| Formula | Space group | Method | Result |
|---|---|---|---|
| AsGa2Al2N5 | No. 160 | HSE06 | unit-cell volume (hexagonal axes, Z = 3) 352.0 Å³; volume per atom 11.73 Å³ |
| Sc2S3 | No. 148 | r²SCAN+D3(BJ) | unit-cell volume (hexagonal axes, 30 atoms) 640.5 Å³ |
| Y2O3 | No. 148 | r2SCAN | unit-cell volume (hexagonal axes) 899.4 Å³; number of atoms in the cell 60 |
| B2 RbBr | - | r²SCAN0 | unit-cell volume (2 atoms) 69.70 Å³; volume per atom 34.85 Å³ |
| MnP-type IrSi | - | MACE-MPA-0 (machine-learned potential) | unit-cell volume (Z = 4) 115.2 Å³ |
| Dy3Pd2Hg3 | No. 189 | r2SCAN | unit-cell volume 179.8 Å³; number of formula units Z 1 |
| NaTlS2 | No. 12 | PET-MAD-S 1.6 (machine-learned potential) | unit-cell volume (8 atoms) 177.5 Å³ |
| Ga2Al2B3As7 | No. 119 | r2SCAN | unit-cell volume 523.1 Å³; number of formula units Z 2 |
| Ta5AlC2 | No. 187 | PBEsol | unit-cell volume 115.8 Å³; number of atoms in the cell 8 |
| WO(SO4)2 | No. 14 | r²SCAN+rVV10 | unit-cell volume (Z = 4) 643.7 Å³ |
| Mn3SnB | No. 221 | r2SCAN | unit-cell volume 72.45 Å³; number of atoms in the cell 5 |
| OsPS | No. 14 | r²SCAN+rVV10 | unit-cell volume (12 atoms) 181.0 Å³; volume per atom 15.08 Å³ |
| Ag5Pb2O6 | No. 162 | PBE | unit-cell volume (13 atoms) 206.5 Å³ |
| ScHf2Cu3 | P4/mmm | r2SCAN | unit-cell volume 100.9 Å³; number of formula units Z 1; volume per atom 16.82 Å³ |
| Rb3As | No. 225 | PET-OMAD-S (machine-learned potential) | unit-cell volume 590.8 Å³; number of formula units Z 4 |
| NbAl | No. 141 | PET-OMat-S (machine-learned potential) | unit-cell volume (16 atoms) 275.4 Å³ |
| Sr2PdZnO4 | No. 123 | SevenNet-0 (machine-learned potential) | unit-cell volume (Z = 1) 142.9 Å³ |
| Mg2CdZnTe4 | No. 8 | LDA | unit-cell volume (16 atoms) 507.1 Å³; volume per atom 31.69 Å³ |
| Ti6BeBi2 | No. 189 | r2SCAN | unit-cell volume (9 atoms) 163.6 Å³; volume per atom 18.18 Å³ |
| L10 AuCu | No. 123 | mBEEF | unit-cell volume 28.41 Å³; number of formula units Z 1 |
| ordered Cd0.5Zn0.5Te | No. 156 | optPBE-vdW | unit-cell volume 133.0 Å³; number of atoms in the cell 4 |
| AlCrO3 | No. 161 | HSE06 | unit-cell volume (hexagonal axes) 272.1 Å³; number of atoms in the cell 30 |
| AuPd2 | Fm-3m | rev-vdW-DF2 | unit-cell volume (Z = 4) 229.1 Å³ |
| BiSbSe2Te | R3m | r²SCAN+D3(BJ) | unit-cell volume (hexagonal axes) 447.6 Å³; number of atoms in the cell 15 |